First-principles data

a thermal average over PBEsol's bands (fitted to HSE06's) gives NbO₃Rb (P4mm, #99) an electron conductivity effective mass (HSE06) of 0.508 m_e.
a thermal average over PBEsol's bands (fitted to HSE06's) gives BeP₂ (C2/c, #15) (carriers: electrons) an electron conductivity effective mass (HSE06) of 0.450 m_e.
a thermal average over PBEsol's bands (fitted to HSE06's) gives BaLiP (P6̄m2, #187) an electron conductivity effective mass (HSE06) of 0.255 m_e.